Simulation summary

r2SCAN+U gives MnO$_{4}$V (space group I4$_{1}$md, tetragonal) a unit cell volume (Z = 4) of 229.7 Å³ and a volume per atom of 9.570 Å³. r2SCAN+rVV10 gives IrPt4Ni3 (space group I4/mmm) a unit cell volume of 214.1 Å³ and a number of formula units Z of 2.